Crystal & Space group & Case & Functional & Remark & Result \\
\hline
Ba$_{2}$LaMoO$_{6}$ & C2/m & - & r2SCAN+U & - & elastic stiffness C11 206 GPa; elastic stiffness C12 74.4 GPa; elastic stiffness C13 103 GPa; elastic stiffness C22 200 GPa; elastic stiffness C23 100 GPa; elastic stiffness C33 194 GPa \\
zinc-blende InP & F-43m & C on P's site next to S on P's site & HSE06 & shallow levels aren't counted & lowest-energy charge state throughout the bandgap 0 e \\